Simulation summary

[HSE06 with spin–orbit coupling] Bi2S3 [R-3c, rhombohedral]: intrinsic thermopower at 600 K with a scattering rate proportional to the density of states = 714 uV/K, intrinsic thermopower at 900 K with a scattering rate proportional to the density of states = 485 uV/K
[HSE06 with spin–orbit coupling] cubic SnCa2 [Fm-3m, cubic]: intrinsic thermopower at 600 K with a scattering rate proportional to the density of states = -784 uV/K, intrinsic thermopower at 900 K with a scattering rate proportional to the density of states = -526 uV/K
[HSE06 with spin–orbit coupling] SrBiO3 [C2/c]: intrinsic thermopower at 900 K with a scattering rate proportional to the density of states = -693 uV/K
[r2SCAN with spin–orbit coupling] PdSeO4 [C2/c, monoclinic] (remark: The undoped crystal's own electrons and holes change the coefficient by 10 μV/K or more up to 10¹⁸ per cm³ at 900 K, and the second set's often at heavier doping and lower temperature too. Those values hang on the gap, and on giving electrons and holes the same relaxation time. r2SCAN usually makes a gap too narrow. HSE06 gives these bands a gap of 3.26 eV; The holes are so heavy that they may hop rather than move in bands, which the calculation assumes): intrinsic thermopower at 900 K with a scattering rate proportional to the density of states = -346 uV/K